formula & symmetry & functional & result \\
\hline
TiNbAl2 & P4/mmm & DFT-r2SCAN & unit-cell volume 65.12 Å³; number of formula units Z 1; volume per atom 16.28 Å³ \\
W₃Nb₅ & R32 & DFT (LDA) & conventional cell volume (hexagonal axes, Z = 3) 404.7 Å³ \\
SnSeS & R3m & HSE06+D3 & unit-cell volume (hexagonal axes, 9 atoms) 212.4 Å³ \\
Ca₄AsPO & I4mm & vdW-DF & volume of the unit cell 324.1 Å³; number of atoms in the cell 14 \\